Simulation summary

r2SCAN+U gives La$_{2}$CoFeO$_{6}$ (Fm$\bar{3}$m, cubic) an energy above hull (E$_{hull}$) of 31 meV/atom and a theoretical density of 7.12 g/cm³. r2SCAN+rVV10 predicts that BaHgPaCl6 (P-31c) has an energy above hull (E$_{hull}$) of 146 meV/atom, a cohesive energy E$_{c}$ of 4.11 eV/atom, a theoretical density of 3.87 g/cm³ and a ΔE$_{f}$ with SOC of -2.127 eV/atom. r2SCAN+U predicts that AgCuFeF$_{6}$ (C2/c, monoclinic) has an energy above hull (E$_{hull}$) of 41 meV/atom and a theoretical density of 4.57 g/cm³. r2SCAN predicts that BaCu$_{2}$S$_{2}$ (P$\bar{3}$m1, trigonal) has an energy above hull (E$_{hull}$) of 93 meV/atom, a cohesive energy E$_{c}$ of 4.18 eV/atom and a theoretical density of 5.43 g/cm³. r2SCAN+U gives CaCrSiO$_{5}$ (C2/c, monoclinic) an energy above hull (E$_{hull}$) of 40 meV/atom and a theoretical density of 3.77 g/cm³. r2SCAN+rVV10 predicts that SbAsSe$_{3}$ (P2$_{1}$/m, monoclinic) has an energy above hull (E$_{hull}$) of 102 meV/atom, a cohesive energy E$_{c}$ of 2.90 eV/atom, a theoretical density of 5.54 g/cm³ and a ΔE$_{f}$ with SOC of -0.106 eV/atom. r2SCAN predicts that MgCd$_{2}$S$_{3}$ (Imm2, orthorhombic) has an energy above hull (E$_{hull}$) of 12 meV/atom, a cohesive energy E$_{c}$ of 3.21 eV/atom and a theoretical density of 3.91 g/cm³. r2SCAN+rVV10 gives C$_{14}$H$_{15}$BrClN$_{3}$O$_{3}$ (P$\bar{1}$, triclinic) an energy above hull (E$_{hull}$) of 312 meV/atom, a cohesive energy E$_{c}$ of 4.74 eV/atom and a theoretical density of 1.77 g/cm³. r2SCAN gives Ca$_{2}$InO$_{3}$F (P4/nmm, tetragonal) an energy above hull (E$_{hull}$) of 210 meV/atom, a cohesive energy E$_{c}$ of 5.03 eV/atom and a theoretical density of 4.28 g/cm³. r2SCAN+U gives Ti$_{2}$OF$_{5}$ (P3$_{2}$21, trigonal) an energy above hull (E$_{hull}$) of 21 meV/atom and a theoretical density of 3.05 g/cm³. r2SCAN gives Sr4Rh2HfO9 (P321) an energy above hull (E$_{hull}$) of 0.0 meV/atom, a cohesive energy E$_{c}$ of 5.74 eV/atom, a theoretical density of 6.61 g/cm³ and a ΔE$_{f}$ with SOC of -2.617 eV/atom. r2SCAN gives ZnMn$_{3}$Cr$_{8}$S$_{16}$ (R3m, rhombohedral) an energy above hull (E$_{hull}$) of 1 meV/atom, a cohesive energy E$_{c}$ of 4.18 eV/atom and a theoretical density of 3.77 g/cm³. As measured, BeO (P63mc) has a cohesive energy of 1170 kJ/mol (enthalpy of atomization). As measured, BeO (alpha, hexagonal, P63mc) has a density of 3 g/cm³. r2SCAN gives zincblende BeO an energy above hull (E$_{hull}$) of 7 meV/atom, a cohesive energy E$_{c}$ of 6.29 eV/atom and a theoretical density of 3.04 g/cm³. r2SCAN gives Tl$_{2}$AgNpS$_{4}$ (P2/m, monoclinic) an energy above hull (E$_{hull}$) of 84 meV/atom, a cohesive energy E$_{c}$ of 3.77 eV/atom and a theoretical density of 7.45 g/cm³. r2SCAN+rVV10 predicts that Rb$_{3}$LiCe$_{2}$Se$_{6}$ (C2/m, monoclinic) has an energy above hull (E$_{hull}$) of 33 meV/atom, a cohesive energy E$_{c}$ of 4.11 eV/atom and a theoretical density of 4.59 g/cm³. r2SCAN+rVV10 predicts that Tl$_{2}$AuCl$_{4}$ (P4/mmm, tetragonal) has an energy above hull (E$_{hull}$) of 58 meV/atom, a cohesive energy E$_{c}$ of 2.84 eV/atom, a theoretical density of 5.89 g/cm³ and a ΔE$_{f}$ with SOC of -0.816 eV/atom. r2SCAN predicts that RuOF$_{3}$ (P2$_{1}$2$_{1}$2$_{1}$, orthorhombic) has an energy above hull (E$_{hull}$) of 0.0 meV/atom, a cohesive energy E$_{c}$ of 4.06 eV/atom and a theoretical density of 4.80 g/cm³. r2SCAN predicts that Ba$_{5}$Al$_{3}$F$_{19}$ (I4/m, tetragonal) has an energy above hull (E$_{hull}$) of 13 meV/atom, a cohesive energy E$_{c}$ of 5.49 eV/atom and a theoretical density of 4.72 g/cm³. r2SCAN+U predicts that Li7MoO6 (P1) has an energy above hull (E$_{hull}$) of 43 meV/atom and a theoretical density of 3.16 g/cm³. r2SCAN+U gives YMn2PaO8 (C2, no. 5) an energy above hull (E$_{hull}$) of 92 meV/atom, a theoretical density of 6.80 g/cm³ and a ΔE$_{f}$ with SOC of -2.893 eV/atom. In the lab, SiC (phase not stated) shows a cohesive energy of 6.34 eV per atom. In the lab, SiC (α (6H), P63mc) shows a density of 3.2 g/cm³. r2SCAN gives 10H-SiC (P3m1, trigonal) an energy above hull (E$_{hull}$) of 0.0 meV/atom, a cohesive energy E$_{c}$ of 6.44 eV/atom and a theoretical density of 3.22 g/cm³. r2SCAN+rVV10 predicts that CsK3Ag2Sb2 (Pm) has an energy above hull (E$_{hull}$) of 15 meV/atom, a cohesive energy E$_{c}$ of 2.41 eV/atom, a theoretical density of 4.16 g/cm³ and a ΔE$_{f}$ with SOC of -0.473 eV/atom. r2SCAN+rVV10 predicts that C$_{15}$H$_{17}$BrN$_{2}$O$_{4}$ (P2$_{1}$, monoclinic) has an energy above hull (E$_{hull}$) of 196 meV/atom, a cohesive energy E$_{c}$ of 4.84 eV/atom and a theoretical density of 1.62 g/cm³. r2SCAN+rVV10 predicts that C$_{10}$H$_{14}$CdN$_{4}$O$_{4}$ (P$\bar{1}$, triclinic) has an energy above hull (E$_{hull}$) of 172 meV/atom, a cohesive energy E$_{c}$ of 4.63 eV/atom and a theoretical density of 1.98 g/cm³.